Simulation summary

r2SCAN+rVV10 predicts that NiPd3Se8 [C2/m] has a spectral width of the hyperbolic regime of 0.00 eV and an absorptive part ε_2 of the interband dielectric function averaged from 800 to 2500 nm of 44.
DFT (r2SCAN) predicts that Sr2MgCu6Zn [C2/m] has a spectral width of the hyperbolic regime of 0.00 eV and an absorptive part ε_2 of the interband dielectric function averaged from 800 to 2500 nm of 40.
DFT (r2SCAN) predicts that HfNiZn2 [Cmcm] has a spectral width of the hyperbolic regime of 0.00 eV and an absorptive part ε_2 of the interband dielectric function averaged from 800 to 2500 nm of 39.
DFT (r2SCAN) predicts that ScCo2B2C [I4/mmm] has a spectral width of the hyperbolic regime of 0.00 eV and an absorptive part ε_2 of the interband dielectric function averaged from 800 to 2500 nm of 36.